{"compound": "florenskyite (TiFeP)", "system": "(210) surface plane", "method": "DFT-r2SCAN", "adsorption energy of H by r2SCAN [eV]": -0.83, "adsorption energy of N by r2SCAN [eV]": -0.89, "adsorption energy of H less that of N by r2SCAN [eV]": 0.06}
{"compound": "AgCuS", "space_group": "Cmcm", "method": "r2SCAN + spin-orbit coupling", "remark": "The undoped crystal's own electrons and holes change the coefficient by 10 μV/K or more up to 10¹⁹ per cm³ at 600 K and up to 10²⁰ at 900 K, and the second set's often at heavier doping and lower temperature too. Those values, of which some even have their sign reversed, hang on the gap, and on giving electrons and holes the same relaxation time. r2SCAN usually makes a gap too narrow. HSE06 gives these bands a gap of 1.04 eV", "undoped Seebeck coefficient with scattering by density of states (600 K) [μV/K]": 136}
{"compound": "Be2Si2As3P", "space_group": "C2", "method": "DFT-r2SCAN", "energy above hull [meV/atom]": 4, "cohesive energy [eV/atom]": 3.95, "density [g/cm³]": 3.73}
{"compound": "YRu₄B₄(101) surface", "space_group": "No. 142", "system": "B termination above Ru", "method": "DFT-r2SCAN", "surface energy [J/m2]": 2.41}